DFT (r2SCAN) gives Pb2SnO4 (P42/mbc) (at 300 K) a κL of 3.3 W/m-K, a κL (isotopically pure) of 3.3 W/m-K, a lattice thermal conductivity at a grain size of 100 nm of 2.2 W/m-K, a thermal diffusivity α (lattice only) of 1.7 mm²/s, a CV/V of 1.94 MJ/(m³ K) and an anharmonic phonon linewidth as a percentage of phonon frequency (weighted by heat capacity) of 2.4.
DFT (r2SCAN) predicts that SrIr2Sb2 (P21/m, no. 11) has a volume of 22.3 Å³/atom.